Simulation summary

a model fitted to full electron-phonon transport (PBEsol, on bands fitted to HSE06's, with spin-orbit coupling) run on ordered ZnSe₀.₅S₀.₅ (#115) finished: maximum p-type power factor (direction-averaged, from a model fitted to full matrix elements) = 7.3 μW/(cm K²)
r2SCAN run on KNbS2 (P63/mmc) (remark: without LO-TO splitting) finished: highest optical phonon frequency at Γ = 407 cm^-1
r2SCAN, against HSE06's band edges run on pyrite-type magnesium fluoride, As-on-F substitution (AsF) finished: donor ionisation energy (E_C − E_D) = 3.91 eV, acceptor CTL w.r.t. VBM = 6.58 eV, energy separation between the deepest defect level and the nearest band edge = 4.57 eV, defect luminescence band maximum = 1.95 eV, classical energy barrier to non-radiative capture at the defect = 0.33 eV
r2SCAN+rVV10 with HSE06 band edges run on trigonal BaZnO₂ (0001) covered by fcc Ag (111) (remark: this method failed a lab check: a barrier's change between two metals on one substrate) finished: Schottky barrier to the conduction band = 1.80 eV, Schottky barrier to the valence band = 2.18 eV
r2SCAN+rVV10 run on P3221 SiO2(10-10) on Pnnm FeAs2(010) finished: minimum distance across the interface d_min = 1.99 Å
BEEF-vdW run on Ca₂Fe₄B₄ON (#65) finished: DOS within ~0.4 eV of E_F = 0.435 states/eV per atom, spin polarization near the Fermi level = -41.81 %, maximum site-projected spin moment = 1.431 μ_B
r2SCAN+rVV10 run on C₁₃H₁₁IN₂O₄S (#2) finished: number of electrons in occupied 2p states per N atom = 2.8, band center ε_2p − E_VBM of occupied N states = -6.50 eV, number of electrons in occupied 3p states per S atom = 1.5, band center ε_3p − E_VBM of occupied S states = -7.53 eV, number of electrons in occupied 5p states per I atom = 4.9, band center ε_5p − E_VBM of occupied I states = -1.80 eV
r2SCAN+rVV10 shifted to the HSE06 gap run on C₁₄H₁₄O₂S (#7) finished: refractive index for 589 nm light polarised at an angle of 11° to the a-axis = 1.66, refractive index at 589 nm for light polarized along b = 1.85, principal index of refraction at λ = 589 nm with vibration direction 16° from c = 1.97
HSE06 run on LiTi₂S₃Cl₃ (#162) finished: computed minimum direct band gap = 1.25 eV
r2SCAN run on ZrCu3 (Pmmn) finished: heat of formation = -0.13 eV/atom
r2SCAN run on CsKZn₂As₂ (#164) finished: direction-averaged hole mass m_h (harmonic mean) = 0.135 mₑ
r2SCAN+D3(BJ)-ATM run on Ga₂ScAsS₃ (#8) finished: cell volume per atom = 24.1 Å3/atom
MACE-MPA-0 (machine-learned potential) run on VPtAl (#194) finished: bulk modulus B_0 = 156 GPa
r2SCAN+rVV10 run on tetragonal InGaAs₂ (100) [zincblende (110)] deposited on cubic CuI (110) finished: work of separation W_sep = 0.91 J m⁻², closest atomic contact across the interface = 2.32 Å, interface dipole energy = -0.05 eV
r2SCAN run on La₂Zn₃In₂ (#12) finished: real part ε_1 of the complex permittivity for 633 nm light = -1.2, ε_2 at 633 nm = 24
r2SCAN run on TiRuGa (I4mm) finished: heat of formation = -0.59 eV/atom